Simulation summary

At the r²SCAN level, P-Cu2MoS4 shows a NLO coefficient d_powder of 9.39 pm/V, a maximum SHG coefficient d for parallel pump and harmonic polarizations of 12.8 pm/V and a Miller δ of 0.060 pm/V.

At the GGA-PBEsol level, In2Au4AsBi (I4/mmm, No. 139) shows a mass density of 12.18 g/cm3, an average nearest-neighbor distance of 2.750 angstrom, a unit-cell parameter a of 5.617 angstrom, a cell length c of 11.25 angstrom and an average nearest-neighbor distance at the 6-coordinate As site of 2.755 angstrom.

At the r²SCAN level, intermetallic LaAl2 (P6/mmm, No. 191) shows an unscreened Drude plasma energy of 3.72 eV, a minimum unscreened plasma energy over polarizations of 3.04 eV, a ħω of the lowest plasmon of 12.45 eV, a solar-weighted absorptance of an optically thick sample of 50 %, a light transmittance τ_v of a 10 nm layer of 27 % and a spectral width of the indefinite-permittivity range of 0.00 eV.

According to HSE, Ca6La6BiGa17O6S36 (P1) has a magnetization M of 0.00 μB/atom.

According to r²SCAN, La2Pd3ZnP4 (lanthanum palladium zinc phosphide) (P-4m2, No. 115) has an average volume per atom of 18.2 Å^3/atom.

At the BEEF-vdW level, intermetallic La2PdIrMg4 (Amm2, No. 38) shows an average volume per atom of 23.8 Å^3/atom.

According to r2SCAN+rVV10 with HSE06 band edges, hexagonal Cd(0001) deposited on tetragonal AgInS2(103) (remark: this method failed a lab check: a barrier's change between two metals on one substrate) has a barrier height Φ_Bn of 0.468 eV and a barrier height Φ_Bp of 0.986 eV.

According to r2SCAN with HSE06 band edges, substitutional B (BSi) in 2H-Si has a charge-state transition level (0/-1) referenced to the VBM of 0.04 eV and a charge-state transition level (0/-1) under the CBM of 0.93 eV. As measured, Si (Fd-3m) has a defect level above the valence band of 0.045 eV (for B, shallow acceptor). As measured, Si (diamond, Fd-3m) has a defect level above the valence band of 0.045 eV (for B, acceptor).

According to r²SCAN, CuNiCoSe4 (copper nickel cobalt selenide) (Imma, No. 74) has a fractional change in magnetic moment per fractional change in volume of 4.45 and a bulk modulus of 96.6 GPa.

At the r2SCAN+rVV10 level, amorphous La80Zr13Hf7 oxide (remark: a learned potential made the glass) shows a phonon heat capacity C_v(500 K) in the harmonic approximation of 0.377 J g⁻¹ K⁻¹ and a phonon heat capacity C_v(600 K) in the harmonic approximation of 0.384 J g⁻¹ K⁻¹.

According to LDA, Rb3Nb2AsSe11 (Cc, No. 9) has an E_form of -0.73 eV/atom.

At the WC level, the (010) surface of Sn2Ge3S2Se3 (Cm) (7.9 Å film) (remark: doubtful: it includes the strain energy of another functional's geometry) shows a surface energy per unit area of 0.30 J/m².

At the HSE06 + spin-orbit coupling level, n-type carriers in Bi3SbSe6 (P21/m, No. 11) shows a Seebeck coefficient (1e+18 cm⁻³ doping, 600 K) of -531 uV/K, a Seebeck coefficient (1e+19 cm⁻³ doping, 600 K) of -335 uV/K, a Seebeck coefficient (1e+20 cm⁻³ doping, 600 K) of -150 uV/K and a Seebeck coefficient (1e+21 cm⁻³ doping, 600 K) of -47 uV/K.

At the the RPA on the spins' coupling (on r2SCAN+U's orbitals) level, LiMn4O8 (Cm) shows a RPA ferromagnetic stabilization energy of -23 meV per magnetic atom.

At the r²SCAN level, chalcopyrite AgGaS2 shows a valence band edge slope dE_v/dT at 300 K with fixed lattice parameters of 0.02 meV/K, a ZPR_v at fixed lattice constants of 42 meV and an electron–phonon renormalisation of the valence band maximum at 300 K with fixed lattice parameters of 32 meV.

According to r2SCAN+rVV10, Rb3SbSe3 (P213, No. 198) has a calculated energy band gap of 2.64 eV.